Calculated properties

* LaYSn [I4/mmm]: r2SCAN field gradient Vzz (Sn) -2.50 ×10²¹ V/m², field gradient's asymmetry (Sn) 0.00
* niobium rhodium indium antimonide Nb2Rh2InSb [I-42d]: r2SCAN + SOC (remark: The undoped crystal's own electrons and holes change the coefficient by 10 μV/K or more up to 10¹⁸ per cm³ at 600 K and up to 10¹⁹ at 900 K, and the second set's often at heavier doping and lower temperature too. Those values hang on the gap, and on giving electrons and holes the same relaxation time. HSE06 gives these bands a gap of 0.82 eV) undoped Seebeck coefficient with scattering by density of states (300 K) 35 μV/K, undoped Seebeck coefficient with scattering by density of states (600 K) 24 μV/K, undoped Seebeck coefficient with scattering by density of states (900 K) -1 μV/K
* AlAs3GaIn2Sb [Cm]: PBEsol volume 26.8 Å³/atom
* PtZn/β-Ga2O3 (100) interface: r2SCAN interface energy 0.69 J/m²